At the r2SCAN level, tetragonal Mn7SiSb2 [I4mm, No. 107] shows a volume of the conventional unit cell (Z = 2) of 326.6 Å³.